Computed values

LaZn2Ga [P63/mmc] / DFT (r2SCAN) / bare plasma frequency ωpl 3.47 eV / RMS Fermi velocity 6.81 ×10⁵ m/s / bulk resistivity × electron mean free path 29.5 ×10⁻¹⁶ Ω m² / ħω_p,min 3.11 eV / largest principal plasma frequency 3.64 eV / product of resistivity and electron mean free path along the most favourable axis 26.9 ×10⁻¹⁶ Ω m²
BaSr2NbO5 [Immm] / hybrid DFT (HSE06) / maximum absolute local magnetic moment on Nb (atomic-sphere integration) 0.41 μ_B